First-principles data

With r2SCAN, we obtain for AlPt2Sc2 in No. 15 a hull distance of 81 meV per atom, a cohesion energy of 5.79 eV per atom, a DOS at E_F of 0.57 per eV per atom, a bare electronic specific heat coefficient γ of 6.75 mJ/(mol K²), a theoretical density of 9.22 g/cm^3 and an E_form (SOC) of -1.178 eV per atom. Calculations on Ga4Ru5Sc in No. 123 with r2SCAN yield a hull distance of 70 meV per atom, a cohesion energy of 5.05 eV per atom, a DOS at E_F of 0.90 per eV per atom, a bare electronic specific heat coefficient γ of 21.2 mJ/(mol K²) and a theoretical density of 9.79 g/cm^3. With r2SCAN, we obtain for Co8MnHf3 in No. 160 a hull distance of 12 meV per atom, a cohesion energy of 5.28 eV per atom, a DOS at E_F of 0.87 per eV per atom, a bare electronic specific heat coefficient γ of 24.5 mJ/(mol K²), a theoretical density of 11.1 g/cm^3 and an E_form (SOC) of -0.271 eV per atom. Calculations on Zr4Mo2C3P3 in C2/c with r2SCAN yield a hull distance of 54 meV per atom, a cohesion energy of 6.53 eV per atom, a DOS at E_F of 0.29 per eV per atom, a bare electronic specific heat coefficient γ of 8.2 mJ/(mol K²) and a theoretical density of 6.53 g/cm^3. Calculations on Zn8Cu in No. 139 with r2SCAN yield a hull distance of 52 meV per atom, a cohesion energy of 1.73 eV per atom, a DOS at E_F of 0.29 per eV per atom, a bare electronic specific heat coefficient γ of 6.21 mJ/(mol K²) and a theoretical density of 7.86 g/cm^3. With r2SCAN, we obtain for CuRhLa in No. 187 a hull distance of 116 meV per atom, a cohesion energy of 4.87 eV per atom, a DOS at E_F of 0.56 per eV per atom, a bare electronic specific heat coefficient γ of 3.99 mJ/(mol K²) and a theoretical density of 8.06 g/cm^3. Calculations on Zn3CuSr in No. 63 with r2SCAN yield a hull distance of 43 meV per atom, a cohesion energy of 2.20 eV per atom, a DOS at E_F of 0.52 per eV per atom, a bare electronic specific heat coefficient γ of 6.15 mJ/(mol K²) and a theoretical density of 5.94 g/cm^3. With r2SCAN, we obtain for Ag5Cl5F2 in No. 12 a hull distance of 21 meV per atom, a cohesion energy of 2.67 eV per atom, a DOS at E_F of 0.37 per eV per atom, a bare electronic specific heat coefficient γ of 10.4 mJ/(mol K²) and a theoretical density of 5.05 g/cm^3. With r2SCAN, we obtain for Hf4GaS8 in No. 166 a hull distance of 57 meV per atom, a cohesion energy of 5.60 eV per atom, a DOS at E_F of 0.32 per eV per atom, a bare electronic specific heat coefficient γ of 9.6 mJ/(mol K²), a theoretical density of 5.44 g/cm^3 and an E_form (SOC) of -1.606 eV per atom. With r2SCAN+rVV10, we obtain for AmKSe4 in No. 125 a hull distance of 0.0 meV per atom, a cohesion energy of 3.60 eV per atom, a DOS at E_F of 0.32 per eV per atom, a bare electronic specific heat coefficient γ of 4.62 mJ/(mol K²), a theoretical density of 6.10 g/cm^3 and an E_form (SOC) of -1.222 eV per atom. With r2SCAN+rVV10, we obtain for PaPo2 in No. 71 a hull distance of 0.0 meV per atom, a cohesion energy of 4.61 eV per atom, a DOS at E_F of 0.51 per eV per atom, a bare electronic specific heat coefficient γ of 3.60 mJ/(mol K²), a theoretical density of 10.77 g/cm^3 and an E_form (SOC) of -0.598 eV per atom. Calculations on HfPu3Na4S8 in No. 166 with r2SCAN yield a hull distance of 18 meV per atom, a cohesion energy of 4.62 eV per atom, a DOS at E_F of 0.50 per eV per atom, a bare electronic specific heat coefficient γ of 19.0 mJ/(mol K²), a theoretical density of 5.71 g/cm^3 and an E_form (SOC) of -1.847 eV per atom. Calculations on HfGe2 in No. 180 with r2SCAN yield a hull distance of 64 meV per atom, a cohesion energy of 5.12 eV per atom, a DOS at E_F of 0.33 per eV per atom, a bare electronic specific heat coefficient γ of 2.37 mJ/(mol K²), a theoretical density of 10.19 g/cm^3 and an E_form (SOC) of -0.415 eV per atom. With r2SCAN, we obtain for NiAuSe2 in P21/m a hull distance of 23 meV per atom, a cohesion energy of 3.52 eV per atom, a DOS at E_F of 0.33 per eV per atom, a bare electronic specific heat coefficient γ of 3.16 mJ/(mol K²), a theoretical density of 8.38 g/cm^3 and an E_form (SOC) of -0.226 eV per atom. With r2SCAN+U+rVV10, we obtain for CoK2Br2Cl4 in No. 12 a hull distance of 144 meV per atom, a DOS at E_F of 0.29 per eV per atom, a bare electronic specific heat coefficient γ of 6.12 mJ/(mol K²) and a theoretical density of 3.20 g/cm^3. Calculations on IrFeHfSc in No. 216 with r2SCAN yield a hull distance of 86 meV per atom, a cohesion energy of 6.17 eV per atom, a DOS at E_F of 0.30 per eV per atom, a bare electronic specific heat coefficient γ of 2.84 mJ/(mol K²), a theoretical density of 12.04 g/cm^3 and an E_form (SOC) of -0.624 eV per atom.